{"formula": "NaMg₂MnBr₈", "sg": "No. 10", "xc": "r2SCAN+U+rVV10", "cell volume (12 atoms) [Å³]": 320.0}